Simulation summary

CoRuPd2Si2 (space group P-4m2) by hybrid DFT (HSE06) (remark: doubtful) => conventional cell volume (Z = 1) 81.97 Å³
RhNiGe (space group F-43m) by hybrid DFT (HSE06) => unit-cell volume 170.1 Å³, number of atoms in the cell 12